{"compound": "perovskite ErVO3", "method": "r2SCAN+U", "shear modulus G [GPa]": 91}
{"compound": "YAgOSe", "space_group": "P4/nmm", "method": "r2SCAN meta-GGA", "shear modulus G [GPa]": 38.3, "Young's modulus of elasticity [GPa]": 99.7, "Poisson's ratio σ": 0.30, "ρ_calc [g/cm3]": 6.62, "bulk modulus of elasticity [GPa]": 81.8, "AU": 0.70}